DFT results

Task: estimate the DFT (r2SCAN) result for Ba2 O11 V3 Y1 [P21/c].
Answer: nearest neighbours (V–O) 1.66 Å, nearest neighbours (Y–O) 2.23 Å and nearest neighbours (Ba–O) 2.72 Å

Task: estimate the DFT (r2SCAN) result for Pt2NiSi [Fmmm].
Answer: mean Bader charge (Pt) -0.64 e, mean Bader charge (Ni) 0.12 e and mean Bader charge (Si) 1.17 e

Q: What does DFT (r2SCAN) give for La1 N1 Rh2 Si2 [I4/mmm]?
A: The nearest neighbours (Si–N) is 1.73 Å, the nearest neighbours (Rh–Si) is 2.35 Å and the nearest neighbours (La–N) is 2.85 Å.

Q: What does r2SCAN+U give for F7 Fe6 O5 [P1]?
A: The distance to the next valence band of its spin is 0.88 eV and the distance to the valence top of the other spin is 1.10 eV.

Q: What does r2SCAN+rVV10 give for amorphous Si73N27 at 2.443 g/cm³ (remark: a learned potential made the glass; this method failed its lab check; its conductivities tend to be low)?
A: The Allen-Feldman thermal conductivity (100 K) is 0.426 W/(m K), the Allen-Feldman thermal conductivity (150 K) is 0.595 W/(m K), the Allen-Feldman thermal conductivity (200 K) is 0.700 W/(m K), the Allen-Feldman thermal conductivity (250 K) is 0.766 W/(m K), the Allen-Feldman thermal conductivity (400 K) is 0.858 W/(m K) and the Allen-Feldman thermal conductivity (500 K) is 0.884 W/(m K).

Q: What does DFT (r2SCAN) give for Hf on Al's site next to Ti on Al's site in wurtzite AlN [P63mc]?
A: The lowest energy found relative to the nearest pair (charge +2, 4.37 Å apart) is -0.13 eV.

Task: estimate the DFT (r2SCAN) result for Ni1 Ru1 Ti2 [P4/mmm].
Answer: elastic constant (C11) 302 GPa, elastic constant (C12) 123 GPa, elastic constant (C13) 146 GPa, elastic constant (C33) 307 GPa, elastic constant (C44) 83.8 GPa and elastic constant (C66) 55.9 GPa

Q: What does r2SCAN with HSE06 band edges give for largely disordered Be3Al in contact with a-HfO2, with 4.5 interfacial O atoms per nm² (remark: a learned potential made the glass; doubtful)?
A: The hole barrier is 4.443 eV.

Q: What does DFT (r2SCAN) give for Fe9 Hf1 W2 [R-3m]?
A: The calculated band gap is 0.00 eV.

Q: What does DFT (r2SCAN) give for Al1 Cr1 S4 Zn1 [Imma] (temperature: 300 K)?
A: The cubic forces at classical thermal displacements percent of harmonic is 17, the four phonon percent of heat carrying phonons scattering is 5 and the tunnelling percent of conductivity is 2.

Q: What does DFT (r2SCAN) give for Ta2GaC MAX phase (temperature: 600 K)?
A: The cubic forces at classical thermal displacements percent of harmonic is 18, the four phonon percent of heat carrying phonons scattering is 14 and the tunnelling percent of conductivity is 2.

Q: What does DFT (r2SCAN) give for Al3 Pt5(221) surface [Cmmm]?
A: The work function is 5.09 eV.

Task: estimate the r2SCAN+rVV10 result for Ag3 Bi3 In1 Se8 [R-3m].
Answer: interband ε2 (3 eV) 24 and interband ε2 (5 eV) 4.3

Task: estimate the DFT (r2SCAN) result for Hf4 Ir1 Zn3 [Pmmm] (remark: without LO-TO splitting).
Answer: highest zone-center phonon frequency 210 cm⁻¹

Q: What does r2SCAN+U give for Mn3 O16 Ti5 [Cm]?
A: The formation energy is -2.65 eV per atom.

Q: What does hybrid DFT (HSE06) give for a pair made of Mg on the Si site and Zr on the Si site in α-quartz SiO2 (remark: shallow levels aren't counted)?
A: The lowest stable charge is -2 e.

Q: What does r2SCAN with HSE06 band edges give for Ce on the Ca site in Ca1 Sn1 Sr1 [Pnma] (at the chemical potential limit most favorable to the defect) (remark: further charges may be stable)?
A: The formation energy with Fermi level in mid gap is 0.07 eV.

Task: estimate the DFT (LDA) result for Ag5 Rh1 [P4/mmm].
Answer: volume 15.5 Å³ per atom

Task: estimate the PBE+U result for monoclinic ZnWO4.
Answer: isotropic shear modulus 44.5 GPa, isotropic Young's modulus 120 GPa, isotropic Poisson's ratio 0.351, elastic constant C11 211 GPa, elastic constant C12 88.1 GPa and elastic constant C13 109 GPa

Task: estimate the r2SCAN+rVV10 result for Al4 Ir2 Ni1 Ru1(110) surface [P4mm] (8.4 Å thick).
Answer: density of states within about 0.2 eV of the Fermi level 0.436 states/eV per atom

Task: estimate the DFT (r2SCAN) result for HoCoGe2 [Cmcm].
Answer: bulk modulus 117 GPa

Q: What does hybrid DFT (HSE06) give for F6 K3 Pd1 [P21/c]?
A: The sizes of the largest moments within atomic spheres (Pd) is 0.62 μB and the sizes of the largest moments within atomic spheres (F) is 0.12 μB.

Task: estimate the r2SCAN+rVV10 result for Bi1 In1 [Immm].
Answer: mean Bader charge (In) 0.25 e and mean Bader charge (Bi) -0.25 e

Task: estimate the r2SCAN shifted to the HSE06 gap result for Ca1 Mn1 Se2 [P-3m1].
Answer: refractive index at 589 nm (across c) 2.65 and refractive index at 589 nm (along c) 2.66